Formula & Space group & Method & Remark & Magnetic moment [μB per formula unit] \\
\hline
C5 Gd4 Ni3 & #12 & PBE+U & other calculations of this phase find no net moment & 28.88 \\